DFT results

Calculations on KPd2 (space group Fd-3m) with r2SCAN, harmonic, at constant volume yield a harmonic heat capacity at 298 K by r2SCAN of 72.3 J/(mol K).
With r2SCAN, harmonic, at constant volume, we obtain for YNi4Zn8 (space group I4/mmm) a harmonic heat capacity at 298 K by r2SCAN of 307 J/(mol K).
Calculations on spinel ZnIn₂O₄ (element: Zn) with r2SCAN, harmonic, at constant volume yield a harmonic heat capacity at 298 K by r2SCAN of 140.0 J/(mol K).
With r2SCAN, harmonic, at constant volume, we obtain for Rb2WO3(TeO3) (space group P213) a harmonic heat capacity at 298 K by r2SCAN of 201 J/(mol K).
With r2SCAN, harmonic, at constant volume, we obtain for LiInS₂ (space group Pna2₁) a harmonic heat capacity at 298 K by r2SCAN of 88.4 J/(mol K). In experiments on it, the heat capacity is 92.8 J/(mol K) (300 K).
With r2SCAN+rVV10, harmonic, at constant volume, we obtain for BiZr₂O₂ (space group I4/mmm) a harmonic heat capacity at 298 K by r2SCAN of 106.5 J/(mol K).
Calculations on Ca2InN (space group Cmcm) (element: In) with r2SCAN, harmonic, at constant volume yield a harmonic heat capacity at 298 K by r2SCAN of 89.6 J/(mol K).
With r2SCAN, harmonic, at constant volume, we obtain for Nb₂Co₃Ga (space group P6₃/mmc) a harmonic heat capacity at 298 K by r2SCAN of 138.6 J/(mol K).
Calculations on FeNi₃B₂ (space group Fmm2) with r2SCAN, harmonic, at constant volume yield a harmonic heat capacity at 298 K by r2SCAN of 124.8 J/(mol K).
Calculations on CuAlGeSiP4 (space group I-4) with r2SCAN, harmonic, at constant volume yield a harmonic heat capacity at 298 K by r2SCAN of 167.2 J/(mol K).
Calculations on Zr₅O₂N (space group C2/c) with r2SCAN, harmonic, at constant volume yield a harmonic heat capacity at 298 K by r2SCAN of 171.2 J/(mol K).
With r2SCAN, harmonic, at constant volume, we obtain for VCoSi (space group Pnma) a harmonic heat capacity at 298 K by r2SCAN of 63.0 J/(mol K).
With r2SCAN, harmonic, at constant volume, we obtain for Ca₂₃PbGe₄O₃₂ (space group Cmmm) a harmonic heat capacity at 298 K by r2SCAN of 1224 J/(mol K).
Calculations on Sc₆TeO₁₂ (space group R-3) with r2SCAN, harmonic, at constant volume yield a harmonic heat capacity at 298 K by r2SCAN of 352 J/(mol K).
With r2SCAN, harmonic, at constant volume, we obtain for Cd2TeSe (space group I-42d) a harmonic heat capacity at 298 K by r2SCAN of 96.8 J/(mol K).
Calculations on YCuTe2 (space group P2/m) with r2SCAN, harmonic, at constant volume yield a harmonic heat capacity at 298 K by r2SCAN of 97.2 J/(mol K).